Simulation summary

r²SCAN+U predicts that a (100)-oriented surface of Ni3O8Zn2 (C2/m, monoclinic) (outermost layer Zn, subsurface 4 O) has a change in distance of the outermost Zn atoms from the slab midplane on relaxation of -0.76 Å.
DFT-r2SCAN gives InSc2Zn2 (P4/mbm, tetragonal) a bandwidth of hyperbolic dispersion of 0.00 eV and a mean interband ε″ (800–2500 nm) of 30.
optPBE-vdW predicts that Mg2Cd3SeS4 (Cm) has a V/N of 26 Å³/atom.
DFT-r2SCAN predicts that CaGe2PdRu (I-4m2, tetragonal) has a stiffness matrix element C11 of 194 GPa, a stiffness matrix element C12 of 83.0 GPa, a stiffness matrix element C13 of 68.4 GPa, a stiffness matrix element C33 of 161 GPa, a stiffness matrix element C44 of 55.4 GPa and a stiffness matrix element C66 of 86.2 GPa.
DFT-PBEsol gives a (100) film of SrSiAs2O8 (about 12 Å thick (on the ordered crystal's own axes), with S for the outermost O) a work function of 6.7 eV.
DFT-r2SCAN gives FeP2RuSc (I-4m2, tetragonal) an EFG tensor eigenvalue Vzz for Sc of -1.99 ×10²¹ V/m², an EFG asymmetry parameter η at the Sc site of 0.00, an abs(CQ) for Sc of 10.6 MHz, a Sc NQR frequency ν_NQR (highest line) of 2.26 MHz, an EFG tensor eigenvalue Vzz for Fe of -1.27 ×10²¹ V/m² and an EFG asymmetry parameter η at the Fe site of 0.00.
DFT-r2SCAN predicts that Ir3MnZr2 (R-3m, rhombohedral) has an electronic DOS at the Fermi energy of 0.82 per eV per atom.
DFT-r2SCAN gives RhV (Cmmm, orthorhombic) a CIELAB lightness L* of 82, a colour parameter a* of 2, a b* coordinate in CIELAB colour space of -1 and a C* (CIELAB color) of 2.
DFT-r2SCAN predicts that a (100)-oriented surface of CoFe5Ge6 (P2/m, monoclinic) (outermost layer half a layer of FeCo, subsurface FeGe3) has a work function of 4.2 eV.
r²SCAN+rVV10 gives LaSe2Sr (R-3m, rhombohedral) a volume-normalized absorption cross section of a small nanosphere in water (400–700 nm) of 11 μm²/μm³ and a volume-normalized absorption cross section of a small nanosphere in water (700–1350 nm) of 27 μm²/μm³.
diffusion Monte Carlo on cohesion (with LDA's fixed nodes, against r²SCAN) predicts that tetragonal BaC2 (I4/mmm) has a DMC correction to E_coh of -0.01 eV atom⁻¹.
AFQMC on the volume (against r²SCAN) predicts that Ba3CaO4 (Amm2, orthorhombic) has a ΔV/V (AFQMC − DFT) of -0.3 %.
DFT-r2SCAN gives TbAsS (Pnma) an average Tb Bader charge of 1.86 e, an average As Bader charge of -0.54 e and an average S Bader charge of -1.32 e.
DFT-r2SCAN gives a small hole polaron in LaO9Ta3 (C2/m, monoclinic) an energy gain upon self-trapping of 0.82 eV, a level energy relative to the VBM (E − E_VBM) of 2.02 eV and a lattice deformation energy of 1.20 eV.
r²SCANh predicts that Bi17O36SbSc6 (P1, triclinic) (remark: with spin-orbit coupling) has an energy above the convex hull of competing phases of 87 meV atom⁻¹.
DFT-r2SCAN predicts that Ga2ScY3 (Ibam, orthorhombic) has a stiffness matrix element C44 of 38.7 GPa, a stiffness matrix element C55 of 21.5 GPa and a stiffness matrix element C66 of 38.9 GPa.
DFT-r2SCAN predicts that NiZn5Zr6 (Immm, orthorhombic) has a μ_0M_s of 0.11 T and a spin polarisation P(EF) of -42 %.
DFT-r2SCAN gives Ag5CaF8 (I-4, tetragonal) an EFG tensor eigenvalue Vzz for Ca of 2.99 ×10²¹ V/m², an EFG asymmetry parameter η at the Ca site of 0.00, an abs(CQ) for Ca of 2.95 MHz and a Ca NQR frequency ν_NQR (highest line) of 0.632 MHz.
DFT-r2SCAN predicts that GaIr4Si3Y2 (P-4m2, tetragonal) has an EFG tensor eigenvalue Vzz for Y of 4.25 ×10²¹ V/m², an EFG asymmetry parameter η at the Y site of 0.01, an EFG tensor eigenvalue Vzz for Ga of -2.31 ×10²¹ V/m², an EFG asymmetry parameter η at the Ga site of 0.00, an abs(CQ) for Ga of 9.54 MHz and a Ga NQR frequency ν_NQR (highest line) of 4.77 MHz.
rVV10 gives SeTe5Zr3 (P3m1, trigonal) (-1.6% biaxial strain in the (0001) plane) a min. optical phonon freq. at Γ (imag. as negative) of 20.80 cm^-1.
DFT-r2SCAN gives La3Rh4Sn4 (Immm) a CIELAB lightness L* of 76, a colour parameter a* of 1, a b* coordinate in CIELAB colour space of 0.00 and a C* (CIELAB color) of 1.
DFT-r2SCAN predicts that NPPuZn (R-3m, rhombohedral) has an enthalpy of formation of -1.0 eV atom⁻¹.
DFT-r2SCAN predicts that Cu2HfIn2Pd2Zr (P-4m2, tetragonal) has a real part of the dielectric constant at a wavelength of 633 nm of -0.94 and an imaginary part of the relative permittivity at 633 nm of 14.
DFT-r2SCAN gives Mg5Ni (Pmma, orthorhombic) a CIELAB lightness L* of 90, a colour parameter a* of -1, a b* coordinate in CIELAB colour space of -3 and a C* (CIELAB color) of 3.
DFT-r2SCAN predicts that AgIrO4 (P-1) has a free-carrier plasma frequency of 0.75 eV, a square root of the mean-square Fermi velocity of 1.10 ×10⁵ m/s, a product of resistivity and mean free path of 103 ×10⁻¹⁶ Ω m², a min. plasma freq. of 0.61 eV, a max. plasma freq. of 0.90 eV and a ρ0λ along the best axis of 74.9 ×10⁻¹⁶ Ω m².
Experimentally, unstrained KNbO3 (Amm2) has an electronic permittivity of 4.69, a refractive index of 2.33 (at 633 nm) and a size of the birefringence of 0.1478 (single crystal). DFT-PBEsol predicts that tetragonal perovskite KNbO3 (-2% uniaxial strain along [001]) has a min. optical phonon freq. at Γ (imag. as negative) of -165.6 cm^-1, an average ε∞ of 6.058, a mean long-wavelength refractive index of 2.461 and a birefringence n∥ − n⊥ relative to the optic axis of -0.140.
DFT-r2SCAN gives Co4Cr3Zn (R-3m, rhombohedral) a D(E) averaged from about 0.2 eV below to about 0.2 eV above EF of 0.781 states/eV per atom, a degree of spin polarisation around EF of 71.07 % and a largest local spin magnetic moment μ_spin of 1.410 μB.
DFT-r2SCAN gives CaCeF8Li2 (I-4, tetragonal) a K/μ of 2.69, a longitudinal sound velocity of 5.32 km s⁻¹, a transverse elastic wave velocity vt of 2.65 km s⁻¹, a mean acoustic wave velocity of 2.98 km s⁻¹, a Debye characteristic temperature of 384 K and a theoretical minimum κL of 1.1 W m⁻¹ K⁻¹.
r²SCAN+rVV10 gives AgBaGdSSe2 (Cmcm, orthorhombic) a conduction-band density-of-states effective mass of 0.72 m0, a CB effective density of states at 300 K of 1.5e+19 cm^-3, a ΔE to next CB (same spin) of 0.30 eV, a hole mass of 0.75 m0, a valence band DOS mass of 0.78 m0 and an effective valence band density of states (300 K) of 1.7e+19 cm^-3.
r²SCAN+rVV10 gives SnO2-SiO2-WO3 glass (30 mol% SiO2 and 20 mol% WO3, balance SnO2) (remark: a learned potential made the glass) a Cahill-Pohl lower limit to the thermal conductivity at 300 K of 0.77 W m⁻¹ K⁻¹, a Cahill-Pohl minimum thermal conductivity at high temperature of 0.83 W m⁻¹ K⁻¹, a longitudinal sound speed cL of 4.13 km s⁻¹ and a shear wave speed of 2.34 km s⁻¹.
DFT-r2SCAN gives arsenopyrite-type AsRuS (remark: without LO-TO splitting) a top zone-centre optical mode of 447 cm^-1.
DFT-r2SCAN gives LuBiO4 (C2/c) (at 600 K) a phonon frequency at which cumulative κ_lat reaches 50% of the total of 61 cm^-1 and a phonon frequency at which cumulative κ_lat reaches 90% of the total of 324 cm^-1.